{"compound": "Cs2TeBrCl5", "space_group": "I4mm", "method": "GGA-PBEsol", "longitudinal speed of sound in a polycrystal [km/s]": 2.288, "transverse speed of sound in a polycrystal [km/s]": 1.299, "elastic Debye temperature [K]": 135.0}
{"compound": "beta-PbF2", "method": "GGA-PBEsol", "longitudinal speed of sound in a polycrystal [km/s]": 3.711, "transverse speed of sound in a polycrystal [km/s]": 1.740, "elastic Debye temperature [K]": 226.5, "experimental value": "longitudinal speed of sound = 3.43 km/s (fluorite, polycrystal), transverse speed of sound = 1.72 km/s (fluorite, polycrystal), Debye temperature = 221.2 K (fluorite, single crystal, 300 K, from elastic constants, from Hill average velocities, ultrasonic pulse)"}
{"compound": "ordered Al0.5In0.5Sb", "space_group": "P-4m2", "method": "GGA-PBEsol", "longitudinal speed of sound in a polycrystal [km/s]": 4.022, "transverse speed of sound in a polycrystal [km/s]": 2.214, "elastic Debye temperature [K]": 231.8}
{"compound": "HfZrC2", "space_group": "P4/mmm", "method": "GGA-PBEsol", "longitudinal speed of sound in a polycrystal [km/s]": 7.059, "transverse speed of sound in a polycrystal [km/s]": 4.304, "elastic Debye temperature [K]": 610.4}